First-principles data

According to DFT-r2SCAN, AcHgIO6 in P312, No. 149 has an Ac-site V_zz of -10.7 ×10²¹ V/m², an EFG asymmetry (Ac) of 0.00, an I-site V_zz of 0.31 ×10²¹ V/m², an EFG asymmetry (I) of 0.00, a size of the I NMR quadrupolar coupling C_Q of 5.24 MHz and a highest nuclear quadrupole resonance frequency of iodine of 1.57 MHz.
According to r²SCAN+U, NiSnF6 in C2/m, No. 12 has a Ni-site V_zz of 0.29 ×10²¹ V/m², an EFG asymmetry (Ni) of 0.58, a size of the Ni NMR quadrupolar coupling C_Q of 1.13 MHz, a highest nuclear quadrupole resonance frequency of nickel of 0.593 MHz, a Sn-site V_zz of -0.42 ×10²¹ V/m² and an EFG asymmetry (Sn) of 0.85.
At the DFT-r2SCAN level, La2Ni4Cu5 in Fmmm, No. 69 shows a La-site V_zz of -9.17 ×10²¹ V/m², an EFG asymmetry (La) of 0.48, a size of the La NMR quadrupolar coupling C_Q of 45.7 MHz, a highest nuclear quadrupole resonance frequency of lanthanum of 9.55 MHz, a Ni-site V_zz of -2.45 ×10²¹ V/m² and an EFG asymmetry (Ni) of 0.84.
At the r²SCAN+rVV10 level, LiAgCaI4 in Imma, No. 74 shows a Li-site V_zz of 0.036 ×10²¹ V/m², an EFG asymmetry (Li) of 0.32, a size of the Li NMR quadrupolar coupling C_Q of 0.035 MHz, a highest nuclear quadrupole resonance frequency of lithium of 0.018 MHz, an Ag-site V_zz of -4.13 ×10²¹ V/m² and an EFG asymmetry (Ag) of 0.56.
At the DFT-r2SCAN level, CaMgAg6 in Pmm2, No. 25 shows a Ca-site V_zz of 0.61 ×10²¹ V/m², an EFG asymmetry (Ca) of 0.49, a size of the Ca NMR quadrupolar coupling C_Q of 0.605 MHz, a highest nuclear quadrupole resonance frequency of calcium of 0.126 MHz, a Mg-site V_zz of 0.24 ×10²¹ V/m² and an EFG asymmetry (Mg) of 0.01.
At the DFT-r2SCAN level, Ba3LaInO6 in R-3c, No. 167 shows an O-site V_zz of 3.89 ×10²¹ V/m², an EFG asymmetry (O) of 0.44, a size of the O NMR quadrupolar coupling C_Q of 2.41 MHz and a highest nuclear quadrupole resonance frequency of oxygen of 0.698 MHz.
According to DFT-r2SCAN, Ca6Ge2O in Fm-3m, No. 225 has a Ca-site V_zz of -2.97 ×10²¹ V/m², an EFG asymmetry (Ca) of 0.00, a size of the Ca NMR quadrupolar coupling C_Q of 2.93 MHz, a highest nuclear quadrupole resonance frequency of calcium of 0.628 MHz, a Ge-site V_zz of 0.00 ×10²¹ V/m² and an O-site V_zz of 0.00 ×10²¹ V/m².
According to r²SCAN+rVV10, Rb2WS4 (rubidium tetrathiotungstate) in Pnma, No. 62 has a W-site V_zz of 2.80 ×10²¹ V/m² and an EFG asymmetry (W) of 0.50.
According to DFT-r2SCAN, Cs2TcO4 in Pnma has a Tc-site V_zz of -8.42 ×10²¹ V/m², an EFG asymmetry (Tc) of 0.10, a size of the Tc NMR quadrupolar coupling C_Q of 26.3 MHz and a highest nuclear quadrupole resonance frequency of technetium of 4.37 MHz.
According to r²SCAN+rVV10, BaAgBi2 in P4/nmm has an Ag-site V_zz of 1.38 ×10²¹ V/m² and an EFG asymmetry (Ag) of 0.00.
At the DFT-r2SCAN level, HfNi15Sn4 in P4/mmm shows a Hf-site V_zz of 4.85 ×10²¹ V/m², an EFG asymmetry (Hf) of 0.00, a size of the Hf NMR quadrupolar coupling C_Q of 395 MHz and a highest nuclear quadrupole resonance frequency of hafnium of 84.7 MHz.
At the DFT-r2SCAN level, Na4TlY3O8 in R-3m shows a Tl-site V_zz of 8.71 ×10²¹ V/m², an EFG asymmetry (Tl) of 0.00, an Y-site V_zz of 5.72 ×10²¹ V/m² and an EFG asymmetry (Y) of 0.52.
At the DFT-r2SCAN level, V3Ni4Pt in I4/mmm, No. 139 shows a Ni-site V_zz of 1.40 ×10²¹ V/m², an EFG asymmetry (Ni) of 0.81, a size of the Ni NMR quadrupolar coupling C_Q of 5.47 MHz and a highest nuclear quadrupole resonance frequency of nickel of 3.02 MHz.
According to DFT-r2SCAN, Mg2Ag3Ge in P6_3/mmc, No. 194 has a Ge-site V_zz of -5.25 ×10²¹ V/m², an EFG asymmetry (Ge) of 0.00, a size of the Ge NMR quadrupolar coupling C_Q of 24.9 MHz and a highest nuclear quadrupole resonance frequency of germanium of 4.14 MHz.
According to r²SCAN+rVV10, TaSe2S in Cmcm has a Ta-site V_zz of 13.3 ×10²¹ V/m², an EFG asymmetry (Ta) of 0.02, a size of the Ta NMR quadrupolar coupling C_Q of 1021 MHz, a highest nuclear quadrupole resonance frequency of tantalum of 219 MHz, a Se-site V_zz of 14.1 ×10²¹ V/m² and an EFG asymmetry (Se) of 0.94.
According to DFT-r2SCAN, K5U2O4F9 in C2/c has a U-site V_zz of 95.2 ×10²¹ V/m² and an EFG asymmetry (U) of 0.30.
At the DFT-r2SCAN level, BaCaSbF7 in P21/c shows a Ba-site V_zz of 8.54 ×10²¹ V/m², an EFG asymmetry (Ba) of 0.43, a size of the Ba NMR quadrupolar coupling C_Q of 48.7 MHz, a highest nuclear quadrupole resonance frequency of barium of 25.1 MHz, a Ca-site V_zz of 2.29 ×10²¹ V/m² and an EFG asymmetry (Ca) of 0.76.
At the DFT-r2SCAN level, HfPtGa in P-62c shows a Hf-site V_zz of -12.5 ×10²¹ V/m², a size of the Hf NMR quadrupolar coupling C_Q of 1018 MHz, a highest nuclear quadrupole resonance frequency of hafnium of 202 MHz, a Ga-site V_zz of 3.57 ×10²¹ V/m² and an EFG asymmetry (Ga) of 0.77.
At the DFT-r2SCAN level, WFe2Ir in P4/mmm, No. 123 shows a W-site V_zz of 2.91 ×10²¹ V/m², an EFG asymmetry (W) of 0.00, a Fe-site V_zz of 3.25 ×10²¹ V/m² and an EFG asymmetry (Fe) of 0.44.
According to r²SCAN+rVV10, La4N2Te2S in C2/m, No. 12 has a N-site V_zz of -1.49 ×10²¹ V/m², an EFG asymmetry (N) of 0.63, a size of the N NMR quadrupolar coupling C_Q of 0.735 MHz, a highest nuclear quadrupole resonance frequency of nitrogen of 0.667 MHz, a Te-site V_zz of -2.06 ×10²¹ V/m² and an EFG asymmetry (Te) of 0.04.
At the DFT-r2SCAN level, Sc2AgSi2 in P4/mbm, No. 127 shows a Si-site V_zz of -3.36 ×10²¹ V/m² and an EFG asymmetry (Si) of 0.27.
According to DFT-r2SCAN, BaCu2GeS4 in I222, No. 23 has a Ba-site V_zz of 6.08 ×10²¹ V/m², an EFG asymmetry (Ba) of 0.42, a size of the Ba NMR quadrupolar coupling C_Q of 34.7 MHz, a highest nuclear quadrupole resonance frequency of barium of 17.8 MHz, a Cu-site V_zz of -9.80 ×10²¹ V/m² and an EFG asymmetry (Cu) of 0.06.
According to r²SCAN+rVV10, InICl2 in C2/m, No. 12 has an In-site V_zz of 0.98 ×10²¹ V/m², an EFG asymmetry (In) of 0.33, a size of the In NMR quadrupolar coupling C_Q of 18.3 MHz, a highest nuclear quadrupole resonance frequency of indium of 3.02 MHz, an I-site V_zz of -47.5 ×10²¹ V/m² and an EFG asymmetry (I) of 0.34.
According to DFT-r2SCAN, Ca2AgZnN in P2_1/m, No. 11 has a N-site V_zz of 3.25 ×10²¹ V/m², an EFG asymmetry (N) of 0.46, a size of the N NMR quadrupolar coupling C_Q of 1.61 MHz and a highest nuclear quadrupole resonance frequency of nitrogen of 1.39 MHz.